DFT results

HSE06+SOC run on GeTe4Zn2 (I-42m, tetragonal) finished: undoped carriers of each sign (600 K) = 7.3e+15 per cm³, undoped carriers of each sign (900 K) = 2.7e+17 per cm³
HSE06+SOC run on Sb2Se2S (R3m) finished: undoped carriers of each sign (300 K) = 1.4e+14 per cm³, undoped carriers of each sign (600 K) = 1.1e+17 per cm³, undoped carriers of each sign (900 K) = 1.6e+18 per cm³
r2SCAN+SOC run on As2Ba2Zn (Ibam, orthorhombic) (remark: The undoped crystal's own electrons and holes change the coefficient by 10 μV/K or more up to 10¹⁹ per cm³ at 900 K, and the second set's often at heavier doping and lower temperature too. Those values hang on the gap, and on giving electrons and holes the same relaxation time. r2SCAN usually makes a gap too narrow. HSE06 gives these bands a gap of 1.11 eV) finished: undoped carriers of each sign (600 K) = 2.7e+16 per cm³, undoped carriers of each sign (900 K) = 9.5e+17 per cm³
r2SCAN+SOC run on NaBaPdH3 (P63/mmc) finished: undoped carriers of each sign (900 K) = 3.8e+15 per cm³